formula	space group	system	method	result
orthorhombic ZrCu$_{2}$Rb$_{2}$Te$_{4}$	C222, #21	-	r2SCAN+rVV10	net magnetic moment 0.0 μB/atom
rhombohedral BiNa$_{2}$RbBr$_{6}$	R3, #146	-	r²SCAN	lowest optical phonon at the zone centre (negative if imaginary) 37.30 cm⁻¹; mean electronic relative permittivity 3.186; long-wavelength refractive index (mean over directions) 1.785; birefringence (extraordinary less ordinary index) -0.015
monoclinic Cd$_{3}$Ca$_{2}$SrSe$_{6}$	C2, #5	-	N12-SX	calculated band gap 2.1 eV
monoclinic Tl$_{2}$GeTe$_{3}$	P2$_{1}$/c, #14	temperature: 600, bands: hse06, carriers: holes, doping: 19	phonons at Γ and the response to a field (r2SCAN+rVV10)	static permittivity, as AMSET was given it 31.2; polar phonon's effective energy 10 meV
monoclinic CeKRb$_{2}$Br$_{6}$	P2$_{1}$/c, #14	-	HSE06	sizes of the largest moments within atomic spheres (Ce) 0.99 μB
orthorhombic AuAsSe	Pca2$_{1}$, #29	absolute temperature 600 K	r2SCAN+rVV10	frequency below which heat is carried (50%) 35 cm-1; frequency below which heat is carried (90%) 79 cm-1
monoclinic Y$_{2}$SrS$_{4}$	P2/m, #10	-	MS2	hole mass (harmonic mean over directions) 0.889 m_e
trigonal RbScS$_{2}$O$_{8}$	P$\bar{3}$m1, #164	holes	r2SCAN + spin-orbit coupling	Seebeck coefficient at 900 K (doping 1e+18 per cm³) 867 μV/K; Seebeck coefficient at 900 K (doping 1e+19 per cm³) 669 μV/K; Seebeck coefficient at 900 K (doping 1e+20 per cm³) 470 μV/K; Seebeck coefficient at 900 K (doping 1e+21 per cm³) 272 μV/K